Computed values

formula	symmetry	system	method	remark	result
ferroelectric orthorhombic HfO2	-	scandium–yttrium defect pair (Sc_Hf–Y_Hf)	HSE	the host may rearrange around Sc_Hf–Y_Hf(0)	binding energy (positive if they attract) (between neutral defects) 0.60 eV
rhombohedral CoCu	R-3m, no. 166	-	r²SCAN	-	net magnetic moment 0.00 μB per atom
wurtzite Ge0.5Si0.5	-	carriers: holes	full matrix elements in PBEsol, on HSE06's bands	-	hole mobility from full matrix elements 4400 cm²/(V s)
monoclinic AsAuSi	C2, no. 5	at T = 300 K	r²SCAN	-	frequency below which heat is carried (50%) 45 cm-1; frequency below which heat is carried (90%) 85 cm-1
orthorhombic GeMgN2	Pna2_1, no. 33	substitutional lithium impurity at the magnesium site (Li_Mg)	r2SCAN with HSE06 band edges	further charges may be stable	zero phonon line (electron capture at charge 0) 3.11 eV; relaxation energy (electron capture at charge 0) 0.74 eV; mean phonon energy (electron capture at charge 0) 60 meV; lower bound on the Huang Rhys factor (electron capture at charge 0) 12.3; classical barrier to nonradiative capture (electron capture at charge 0) 1.90 eV; emission peak if radiative (electron capture at charge 0) 2.37 eV
rhombohedral MoV7	R-3m, no. 166	-	r²SCAN	-	elastic constant (C11) 206 GPa; elastic constant (C12) 148 GPa; elastic constant (C13) 141 GPa; elastic constant (C33) 218 GPa; elastic constant (C44) 56.8 GPa; elastic constant (C14) 30.8 GPa
tetragonal Mn4NiTa5	P4/mmm, no. 123	-	r²SCAN	-	bulk modulus 246 GPa
monoclinic C10H8Br2Cl2CuN2	P2_1/c, no. 14	-	r2SCAN+rVV10	-	field gradient Vzz (Cl) 13.5 ×10²¹ V/m²; field gradient's asymmetry (Cl) 0.29; quadrupole coupling size (Cl) 26.6 MHz; highest NQR line (Cl) 13.5 MHz